Calculated properties

1. monoclinic strontium aluminate: r2SCAN meta-GGA refractive index with the optical electric field at polar angle 21° from the z-axis and azimuthal angle 180° from the x-axis 1.654, refractive index for light polarized along the b axis 1.660, refractive index with the optical electric field at polar angle 69° from the z-axis and azimuthal angle 0° from the x-axis 1.664 [experiment: refractive index = 1.663 (at 589 nm, greatest principal value)]
2. BAl$_3$P$_2$As$_2$ (space group No. 35): r2SCAN meta-GGA lattice parameter a 7.548 angstrom, lattice parameter b 7.602 angstrom, cell parameter along the c axis 5.359 angstrom, volumetric mass density 3.279 g cm⁻³, mean nearest-neighbour distance 2.205 angstrom